Computed values

When monoclinic PdAsSe4 (No. 10) is calculated with r²SCAN+rVV10, the second-order elastic constant C11 is 120 GPa, the second-order elastic constant C12 is 40.6 GPa, the second-order elastic constant C13 is 21.4 GPa, the second-order elastic constant C22 is 116 GPa, the second-order elastic constant C23 is 18.5 GPa and the second-order elastic constant C33 is 39.8 GPa. We ran r²SCAN+rVV10 on hexagonal K5AuP2(0001) (No. 194) (K-terminated, with P beneath) and found that its change in distance of the outermost K atoms from the slab midplane on relaxation is -0.06 Å.